DFT results

Boltzmann equation in PET-OMat, on a structure that the potential relaxed and DFT didn't gives rhombohedral NiMnAl2O6 [R3] (temperature: 300) a share of the lattice thermal conductivity that is tunnelling between modes at 300 K by the Boltzmann equation in a learned potential of 2.00 %, a share of the heat-carrying phonons' scattering that is by four-phonon collisions at 300 K by the Boltzmann equation in a learned potential of 2.0 %, a free path beyond which half of the heat is carried at 300 K by the Boltzmann equation in a learned potential of 60.0 nm, a lattice thermal conductivity along a at 300 K by the Boltzmann equation in a learned potential of 16.10 W/(m K), a lattice thermal conductivity along b at 300 K by the Boltzmann equation in a learned potential of 16.10 W/(m K) and a lattice thermal conductivity along c at 300 K by the Boltzmann equation in a learned potential of 18.21 W/(m K).
Boltzmann equation in PET-MAD, on a structure that the potential relaxed and DFT didn't gives MgS [Fm-3m] (temperature: 300) a share of the lattice thermal conductivity that is tunnelling between modes at 300 K by the Boltzmann equation in a learned potential of 1.00 %, a share of the heat-carrying phonons' scattering that is by four-phonon collisions at 300 K by the Boltzmann equation in a learned potential of 20.3 %, a free path beyond which half of the heat is carried at 300 K by the Boltzmann equation in a learned potential of 20.4 nm, a lattice thermal conductivity along a at 300 K by the Boltzmann equation in a learned potential of 17.85 W/(m K), a lattice thermal conductivity along b at 300 K by the Boltzmann equation in a learned potential of 17.85 W/(m K) and a lattice thermal conductivity along c at 300 K by the Boltzmann equation in a learned potential of 17.85 W/(m K).
Boltzmann equation in PET-MAD, on a structure that the potential relaxed and DFT didn't gives monoclinic Cs2SnSiTe4 [P21/c] (temperature: 300) a share of the lattice thermal conductivity that is tunnelling between modes at 300 K by the Boltzmann equation in a learned potential of 63.51 %, a share of the heat-carrying phonons' scattering that is by four-phonon collisions at 300 K by the Boltzmann equation in a learned potential of 14.9 %, a free path beyond which half of the heat is carried at 300 K by the Boltzmann equation in a learned potential of 3.0 nm, a lattice thermal conductivity along a at 300 K by the Boltzmann equation in a learned potential of 0.16 W/(m K), a lattice thermal conductivity along b at 300 K by the Boltzmann equation in a learned potential of 0.16 W/(m K) and a lattice thermal conductivity along c at 300 K by the Boltzmann equation in a learned potential of 0.16 W/(m K).